Simulation summary

formula  symmetry  system  functional  cleavage energy [J m-2]
monoclinic BiSbSeTe2  No. 11  ultrathin sheet, thickness of 2 layers  PBE+D3(BJ)  0.4
graphite (C)  No. 194  ultrathin sheet, layer number N = 1  rev-vdW-DF2  0.4
Re3S4Cl  P-1  sheet, 2 layers  MACE-MPA-0+D3(BJ) (machine-learned potential)  0.5
orthorhombic Sb4S3Se3  No. 26  ultrathin sheet, layer number N = 1  PBE+D3(BJ)  0.6
WTe2  Pmn21  sheet, 2 layers  PBE+D3(BJ)  0.6
monoclinic TiSnS2Se2  No. 8  ultrathin sheet, thickness of 3 layers  PBE+D3(BJ)  0.4
rhombohedral Sn3S5Se  No. 146  ultrathin sheet, thickness of 3 layers  PBE+D3(BJ)  0.3
rhombohedral In2SeS  No. 160  ultrathin sheet, thickness of 2 layers  PBE+D3(BJ)  0.3
monoclinic Hf2ZrS3Se3  No. 8  ultrathin sheet, layer number N = 1  PBE+D3(BJ)  0.4
hexagonal BP  No. 194  ultrathin sheet, layer number N = 1  rev-vdW-DF2  0.4
Bi3SbTe6  Pm  sheet, 2 layers  MACE-MPA-0+D3(BJ) (machine-learned potential)  0.5
HSnPO3  Cc  sheet, 1 layer  r2SCAN+rVV10  0.4